Computed values

LiP [P21/c] was studied in DFT-r2SCAN, where its vibrational entropy (50 K) equals 2.2 J/(mol K), its vibrational entropy (100 K) equals 10.4 J/(mol K), its vibrational entropy (200 K) equals 30.2 J/(mol K), its vibrational entropy (298 K) equals 46.2 J/(mol K), its vibrational entropy (600 K) equals 78.4 J/(mol K) and its vibrational entropy (1000 K) equals 103.2 J/(mol K). TaNb₄W [C2/m, No. 12] was studied in PBEsol+DMFT, where its electronic heat capacity coefficient γ equals 18.084 mJ/(mol K²). Within PBEsol+DMFT, Co₇Al [Fm-3m, No. 225] is found to have an electronic heat capacity coefficient γ of 91.92 mJ/(mol K²). Within DFT-r2SCAN, Mn₂₁Ga₂C₆ [C2, No. 5] is found to have an energy above hull of 113 meV/atom, a cohesive energy of 4.10 eV/atom, a states at Fermi level of 0.51 per eV per atom, an unenhanced Sommerfeld coefficient of 35.1 mJ/(mol K²) and a density of 7.06 g/cm³. Within PBEsol+DMFT, Tl2RhF6 [Fm-3m] (-1% uniaxial strain along [110]) is found to have an electronic heat capacity coefficient γ of 23.706 mJ/(mol K²). K2SbAs [Amm2] was studied in r2SCAN+rVV10, where its energy above hull equals 51 meV/atom, its cohesive energy equals 2.45 eV/atom, its states at Fermi level equals 0.25 per eV per atom, its unenhanced Sommerfeld coefficient equals 2.32 mJ/(mol K²), its density equals 3.37 g/cm³ and its formation energy with spin-orbit coupling equals -0.530 eV/atom. glassy Al₀.₆₃Si₀.₃₇O₀.₆₇₄N₀.₆₇₄ was studied in r2SCAN+rVV10 (remark: a learned potential made the glass), where its vibrational entropy at 300 K equals 1.43 k_B per atom and its zero-point energy equals 99.4 meV/atom. Within DFT-r2SCAN, VNi₂P₃ [Pmc2₁, No. 26] is found to have an energy above hull of 44 meV/atom, a cohesive energy of 4.62 eV/atom, a states at Fermi level of 0.44 per eV per atom, an unenhanced Sommerfeld coefficient of 6.24 mJ/(mol K²) and a density of 5.94 g/cm³. Zr₄ON₃ [Cmmm, No. 65] was studied in DFT-r2SCAN, where its vibrational entropy (50 K) equals 6.4 J/(mol K), its vibrational entropy (100 K) equals 37.6 J/(mol K), its vibrational entropy (200 K) equals 107.2 J/(mol K), its vibrational entropy (298 K) equals 166.4 J/(mol K), its vibrational entropy (600 K) equals 290.4 J/(mol K) and its vibrational entropy (1000 K) equals 388.8 J/(mol K). Mg₁₅In₄Sn [P4/mmm, No. 123] was studied in DFT-r2SCAN, where its energy above hull equals 12 meV/atom, its cohesive energy equals 2.04 eV/atom, its states at Fermi level equals 0.38 per eV per atom, its unenhanced Sommerfeld coefficient equals 18.2 mJ/(mol K²), its density equals 3.53 g/cm³ and its formation energy with spin-orbit coupling equals -0.117 eV/atom. Mg₃Al [Imm2, No. 44] was studied in DFT-r2SCAN, where its energy above hull equals 45 meV/atom, its cohesive energy equals 2.15 eV/atom, its states at Fermi level equals 0.39 per eV per atom, its unenhanced Sommerfeld coefficient equals 3.64 mJ/(mol K²) and its density equals 2.01 g/cm³. TiAgIn [C2/m, No. 12] was studied in PBEsol+DMFT, where its electronic heat capacity coefficient γ equals 14.043 mJ/(mol K²).